Computed values

With r2SCAN+U, we obtain for Cr₃NiO₆ (P-1) a magnetic moment of 0.00 μB/formula unit.